Simulation summary

formula  symmetry  method  result
intermetallic Ta₃MoCr₈  P3m1  r2SCAN  principal component of the electric field gradient at the molybdenum site 0.17 ×10²¹ V/m²; asymmetry parameter η of the Mo EFG tensor 0.00; magnitude of CQ(Mo) 0.093 MHz; frequency of the uppermost Mo NQR line 0.028 MHz
K2ThSnTe4  P2/m  r2SCAN+rVV10  principal component of the electric field gradient at the thorium site -13.3 ×10²¹ V/m²; asymmetry parameter η of the Th EFG tensor 0.58; magnitude of CQ(Th) 1001 MHz; frequency of the uppermost Th NQR line 284 MHz; principal component of the electric field gradient at the tin site 3.43 ×10²¹ V/m²; asymmetry parameter η of the Sn EFG tensor 0.01
SrIr₆SiAs₃  P6̄m2  r2SCAN  principal component of the electric field gradient at the strontium site -1.66 ×10²¹ V/m²; asymmetry parameter η of the Sr EFG tensor 0.00; magnitude of CQ(Sr) 12.3 MHz; frequency of the uppermost Sr NQR line 2.04 MHz; asymmetry parameter η of the Si EFG tensor 0.00
LaCu₂GeN  Cmcm  r2SCAN  principal component of the electric field gradient at the lanthanum site 17.7 ×10²¹ V/m²; asymmetry parameter η of the La EFG tensor 0.65; magnitude of CQ(La) 87.9 MHz; frequency of the uppermost La NQR line 18.0 MHz; principal component of the electric field gradient at the copper site -4.34 ×10²¹ V/m²; asymmetry parameter η of the Cu EFG tensor 0.32